{"compound": "tetragonal Nb1 Pd2 V1", "space_group": "P4/mmm, #123", "method": "r2SCAN + SOC", "magnetic anisotropy energy [meV per magnetic atom]": 0.061}